DFT results

Formula, Symmetry, Functional, Result
SnSSe, C2/m, PBE+D3(BJ), unit-cell volume (Z = 4) 289.0 Å³
Pt2GeSi, Pmc2_1, PET-MAD-S 1.6 (machine-learned potential), unit cell volume 126.5 Å³; number of formula units Z 2; volume per atom 15.81 Å³
ScNi2In, Fm-3m, r2SCAN meta-GGA, unit cell volume 240.8 Å³; number of formula units Z 4
wurtzite ZnO, P6_3mc, DFT (PBE), cell volume V 49.34 Å³; number of formula units Z 2; volume per atom 12.34 Å³
CsLiAu2Cl6, I-4m2, PBEsol+D3(BJ), unit-cell volume 531.5 Å³; number of atoms in the cell 20; volume per atom 26.58 Å³
C3H9Br2IS, C2/c, HSE06 hybrid DFT, cell volume 2177 Å³; number of atoms in the cell 128
MnCo4Al3, R-3m, r2SCAN meta-GGA, "cell volume V (hexagonal axes, 24 atoms) 273.8 Å³"
InAl2Sb3, P3m1, r2SCAN+rVV10, unit cell volume 143.7 Å³; number of formula units Z 1
NiPd2F6, P312, r2SCAN+U, volume of the unit cell 115.1 Å³; number of formula units Z 1
β-Nb2N, P-31m, DFT-LDA, volume of the unit cell 116.7 Å³; number of formula units Z 3
SrMnNiGe2, I-4m2, DFT (PBEsol), cell volume 178.4 Å³; number of atoms in the cell 10
Zr3Ge3N8, R-3m, DFT (PBE), "volume of the unit cell (hexagonal axes, 42 atoms) 507.5 Å³"